Computed values

| compound | space group | method | result |
|---|---|---|---|
| V4Si2N | Pbam | r²SCAN | energy above the hull (EAH) 74 meV per atom; atomisation energy per atom 5.48 eV per atom; total density of states (TDOS) at EF 0.59 per eV per atom; γ_bare 9.66 mJ/(mol K²); density 5.42 g/cm³ |
| monoclinic Pd3Pt2Au4 | No. 12 | r²SCAN | energy above the hull (EAH) 57 meV per atom; atomisation energy per atom 4.18 eV per atom; total density of states (TDOS) at EF 0.71 per eV per atom; γ_bare 15.12 mJ/(mol K²); density 17.15 g/cm³; formation energy with SOC -0.038 eV per atom |
| rhombohedral Nb2V3Ge | No. 166 | r²SCAN | energy above the hull (EAH) 30 meV per atom; atomisation energy per atom 5.40 eV per atom; total density of states (TDOS) at EF 0.92 per eV per atom; γ_bare 13.02 mJ/(mol K²); density 7.59 g/cm³ |
| tetragonal La2Pt4CuAs3 | No. 115 | r²SCAN | energy above the hull (EAH) 76 meV per atom; atomisation energy per atom 5.27 eV per atom; total density of states (TDOS) at EF 0.43 per eV per atom; γ_bare 10.2 mJ/(mol K²); density 11.59 g/cm³; formation energy with SOC -0.940 eV per atom |